Cr4GaNiS8 in F-43m by r²SCAN and PBEsol+U (remark: signs depend on the cell's orientation) -> piezoelectric stress coefficient (e14) 0.03 C/m²
AgCrTi2 in P4/mmm by r²SCAN + SOC -> spin magnetisation 0.17 T
LaAs2P in Pm by r²SCAN + SOC (remark: The undoped crystal's own electrons and holes change the coefficient by 10 μV/K or more up to 10¹⁹ per cm³ at 300 K, up to 10²⁰ at 600 K and up to 10²¹ at 900 K, and the second set's often at heavier doping and lower temperature too. Those values, of which some even have their sign reversed, hang on the overlap, and on giving electrons and holes the same relaxation time. r2SCAN can close a real gap. HSE06 gives these bands no gap) -> undoped Seebeck coefficient (300 K) -13 μV/K, undoped Seebeck coefficient (600 K) -30 μV/K, undoped Seebeck coefficient (900 K) -35 μV/K
I4/mmm Mn2Au(001) deposited on Pm-3m cobalt aluminide (110) by r²SCAN+rVV10 -> work of separation 3.43 J/m², shortest distance across 2.26 Å
Bi2GaO6 in P42/mnm by r2SCAN -> contrast of the reflectance between polarisations at 633 nm 2 points, mean ε2 of the transitions between bands from 800 to 2500 nm 1.0, mean absorption of a small sphere in water from 700 to 1350 nm 11.8 μm² per μm³, mean absorption of a small sphere in water from 400 to 700 nm 4.7 μm² per μm³
BaSrAg2P2 in P-3m1 by r2SCAN -> hole mass (harmonic mean over directions) 0.121 m_e, shear modulus (Hill average) 37.98 GPa, Young's modulus (Hill average) 93.78 GPa, elastic constant C11 131.5 GPa, elastic constant C12 40.72 GPa
CoYRbCl6 in C2 by r²SCAN+U+rVV10 shifted to the HSE06 gap -> refractive index at 589 nm (along c) 1.68, refractive index at 589 nm (along a) 1.70, refractive index at 589 nm (along b) 1.70
rock-salt magnesium sulfide, conduction electrons by r²SCAN + SOC -> Seebeck coefficient at 300 K (doping 1e+18 per cm³) -458 μV/K, Seebeck coefficient at 300 K (doping 1e+19 per cm³) -264 μV/K, Seebeck coefficient at 300 K (doping 1e+20 per cm³) -100 μV/K, Seebeck coefficient at 300 K (doping 1e+21 per cm³) -25 μV/K
TiRh5 in Cmmm by r2SCAN -> shear modulus 138 GPa, Young's modulus 352 GPa, Poisson ratio 0.27, density 11.2 g/cm³, hydrostatic bulk modulus 259 GPa, universal anisotropy index 0.46
SnPt2Mg3Ca2 in Cm by r2SCAN -> permittivity at 633 nm (ε1) -5.6, permittivity at 633 nm (ε2) 11
SrB2Se6 in Cmc21 by r²SCAN+rVV10 -> quadrupole coupling size (B) 0.287 MHz, highest NQR line (B) 0.159 MHz
ZrTi2WC4 in R3m by MACE-MPA-0 (machine-learned potential) -> shear modulus (Hill average) 178.2 GPa, Young's modulus (Hill average) 442.3 GPa, elastic constant C11 502.4 GPa, elastic constant C12 153.2 GPa, elastic constant C13 192.4 GPa, elastic constant C33 485.3 GPa
Ti8N5 in P-4m2 by r2SCAN -> theoretical band gap 0.00 eV
(11-20)-oriented ordered AlP0.25As0.75 surface in P3m1, 9.9 Å thick layer by WC -> surface ionization energy 5.53 eV
gillespite-type CrCaSi4O10, calculated at 300 K by r²SCAN+U -> median lifetime (heat carriers along the worst direction) 2.2 ps
Li(O2)4 in R-3m by r²SCAN+rVV10 -> elastic constant (C11) 39.7 GPa, elastic constant (C12) 14.2 GPa, elastic constant (C13) 10.6 GPa, elastic constant (C33) 61.2 GPa, elastic constant (C44) 12.3 GPa, elastic constant (C14) 0.5 GPa